First-principles data

* Hf6PtSb2 (space group P-62m): r2SCAN meta-GGA spectral reflectance R(λ) at 450 nm 49 %, spectral reflectance R(λ) at 550 nm 52 %, spectral reflectance R(λ) at 633 nm 58 %, spectral reflectance R(λ) at 650 nm 58 %
* RbBa2(N3)5 (space group No. 13), (10-2) slab, N-terminated, with RbN beneath, from the bulk band edges: HSE06 hybrid DFT E_vac − E_CBM 1.23 eV